formula & symmetry & system & functional & remark & effective mass of electrons [m_0] \\
\hline
Cs3Rb2CuSbP & R3m & - & r2SCAN meta-GGA & - & 0.24 \\
YSc$_{2}$AlO$_{6}$ & R3 & - & r2SCAN+D3(BJ)-ATM & - & 2.02 \\
Ag$_{2}$CaSrCl$_{6}$ & R3 & - & revTPSS & - & 0.43 \\
ordered Hf$_{0.8}$Zr$_{0.2}$S$_{2}$ & C2/m & shear strain of +1.5% between the [010] and [001] directions & rev-vdW-DF2 & doubtful & 0.56 \\
BiPoBr & P3m1 & - & r2SCAN+rVV10 & - & 0.15 \\
Ti3SiO8 & P3m1 & - & BEEF-vdW & - & 1.34 \\
Ba$_{6}$N$_{3}$I$_{2}$Cl & P$\bar{3}$m1 & - & r2SCAN+rVV10 & - & 0.66 \\
CaZnMn(AsO$_{4}$)$_{2}$(OH)·H$_{2}$O & P1 & - & r2SCAN+U & - & 34.00 \\
Sb8Te5S7 & Pm & - & rVV10 & - & 0.26 \\
KSbTe$_{2}$ & R3m & - & rMGGAC & - & 0.21 \\
RbAgTiF6 & P312 & - & AM05 & doubtful & 5.69 \\
GaGeSe & R$\bar{3}$m & - & HSE06 with spin-orbit coupling where it matters, over all directions & - & 0.12 \\
TlIn3H4S4 & P1 & - & r2SCAN+D3(BJ) & - & 0.33 \\
InGaTeS & Cm & Cm-ordered, unlike-pair fraction 50% & rev-vdW-DF2 & doubtful: the gap is so narrow that the bands may be inverted & 0.33 \\
Rb$_{3}$InV$_{2}$O$_{8}$ & P$\bar{3}$m1 & - & r2SCAN meta-GGA & - & 6.90 \\
delafossite CuGaO$_{2}$ & R$\bar{3}$m & shear strain of +1.12% between the [1$\bar{1}$00] and [0001] directions & r2SCAN meta-GGA & - & 0.48 \\